Formula & Symmetry & Method & Result \\
\hline
vanadium difluoride (VF$_{2}$) & Pa$\bar{3}$ & r2SCAN+U+rVV10 & E$_{form}$ -2.99 eV/atom \\
Ga$_{2}$AlAs$_{3}$ & I$\bar{4}$m2 & GGA-PBEsol & Hill-averaged shear modulus G$_{H}$ 41.82 GPa; polycrystalline Young's modulus (Hill) 104.7 GPa; Hill-averaged Poisson ratio 0.251; empirically predicted hardness H$_{V}$ 6.315 GPa; aggregate compressional wave velocity V$_{P}$ 5.147 km s⁻¹ \\